Calculated properties

## LaAgAsO [P4/nmm, tetragonal]
r²SCAN results
energy above the hull (EAH): 70 meV per atom
E_coh: 4.96 eV atom⁻¹
density of states at the Fermi level: 0.55 per eV per atom
bare Sommerfeld coefficient: 5.24 mJ/(mol K²)
crystal density: 7.07 g cm⁻³

## Mg4B6O13 [I-43m, cubic]
PBEsol, quasi-harmonic to first order, at constant pressure, with the electrons' part, if any results
Cp at 300 K (PBEsol): 317 J/(mol K)

## NdRu3B2 [P6/mmm, hexagonal]
r²SCAN results
energy above the hull (EAH): 40 meV per atom
density of states at the Fermi level: 0.60 per eV per atom
bare Sommerfeld coefficient: 8.52 mJ/(mol K²)
crystal density: 9.68 g cm⁻³

## MnRhGa2 [P4/mmm, tetragonal]
r²SCAN results
energy above the hull (EAH): 73 meV per atom
E_coh: 4.01 eV atom⁻¹
density of states at the Fermi level: 0.45 per eV per atom
bare Sommerfeld coefficient: 4.24 mJ/(mol K²)
crystal density: 8.85 g cm⁻³

## Chevrel phase LiMo6Se8 [R-3]
r²SCAN results
energy above the hull (EAH): 25 meV per atom
E_coh: 4.40 eV atom⁻¹
density of states at the Fermi level: 0.64 per eV per atom
bare Sommerfeld coefficient: 22.6 mJ/(mol K²)
crystal density: 6.43 g cm⁻³

## NiFeTe2 [P-4m2, tetragonal]
r²SCAN+rVV10 results
energy above the hull (EAH): 58 meV per atom
E_coh: 3.84 eV atom⁻¹
density of states at the Fermi level: 0.82 per eV per atom
bare Sommerfeld coefficient: 7.68 mJ/(mol K²)
crystal density: 6.81 g cm⁻³
DFT+SOC formation energy: -0.121 eV atom⁻¹

## Ag2HgI4 [I-4]
r²SCAN+rVV10 results
heat capacity at 50 K and constant volume: 116.9 J/(mol K)
heat capacity at 100 K and constant volume: 154.7 J/(mol K)
heat capacity at 200 K and constant volume: 169.4 J/(mol K)
heat capacity at 298 K and constant volume: 172.2 J/(mol K)
heat capacity at 600 K and constant volume: 174.3 J/(mol K)
heat capacity at 1000 K and constant volume: 174.3 J/(mol K)
lab value: heat capacity = 47.4 cal/(mol K) (298 K)

## marcasite rhodium pernitride (RhN2), uniaxial strain ∥ [010]: -0.8%
PBEsol+DMFT results
Sommerfeld coefficient γ: 5.427 mJ/(mol K²)